Calculated properties

phonons at Γ and the response to a field (r²SCAN+rVV10) run on BiGaS3 (P21/m) finished: static dielectric constant used in AMSET = 17.0, effective energy of the polar optical phonons = 30 meV
phonons at Γ and the response to a field (r²SCAN+rVV10) run on orthorhombic BiInSe (Pnma, no. 62), temperature: 600, bands: hse06, carriers: electrons, doping: 19 finished: static dielectric constant used in AMSET = 16.8, effective energy of the polar optical phonons = 21 meV
phonons at Γ and the response to a field (r²SCAN) run on MgCdSi2As4 (I-4) finished: static dielectric constant used in AMSET = 12.2, effective energy of the polar optical phonons = 33 meV
phonons at Γ and the response to a field (r²SCAN+rVV10) run on orthorhombic In₄Te₂S (Pnnm, no. 58), temperature: 300, bands: hse06, carriers: electrons, doping: 19 finished: static dielectric constant used in AMSET = 30.3, effective energy of the polar optical phonons = 13 meV
phonons at Γ and the response to a field (r²SCAN) run on hexagonal InAlO₃ (P6₃/mmc, no. 194) finished: static dielectric constant used in AMSET = 9.9, effective energy of the polar optical phonons = 81 meV
phonons at Γ and the response to a field (r²SCAN+rVV10) run on PSe (P21/c), temperature: 300, carriers: electrons, doping: 19 finished: static dielectric constant used in AMSET = 6.9, effective energy of the polar optical phonons = 28 meV